We ran r2SCAN + spin-orbit coupling on electrons in ZnBeSe2 [Pna21] and found that its S (300 K, doping 1e+18 cm⁻³) is -304 μV/K, its S (300 K, doping 1e+19 cm⁻³) is -147 μV/K, its S (300 K, doping 1e+20 cm⁻³) is -129 μV/K and its S (300 K, doping 1e+21 cm⁻³) is -56 μV/K.
We ran r2SCAN + spin-orbit coupling on holes in Al4GeS7 [Pmn21] and found that its S (300 K, doping 1e+18 cm⁻³) is 723 μV/K, its S (300 K, doping 1e+19 cm⁻³) is 524 μV/K, its S (300 K, doping 1e+20 cm⁻³) is 326 μV/K and its S (300 K, doping 1e+21 cm⁻³) is 129 μV/K.
When holes in Pt3Ga7 [Im-3m] is calculated with HSE06 + spin-orbit coupling, the S (300 K, doping 1e+18 cm⁻³) is -1 μV/K, the S (300 K, doping 1e+19 cm⁻³) is -1 μV/K, the S (300 K, doping 1e+20 cm⁻³) is 0 μV/K and the S (300 K, doping 1e+21 cm⁻³) is -4 μV/K.
When holes in MoS2 [P-6m2] is calculated with r2SCAN + spin-orbit coupling, the S (300 K, doping 1e+18 cm⁻³) is 499 μV/K, the S (300 K, doping 1e+19 cm⁻³) is 303 μV/K, the S (300 K, doping 1e+20 cm⁻³) is 126 μV/K and the S (300 K, doping 1e+21 cm⁻³) is 36 μV/K.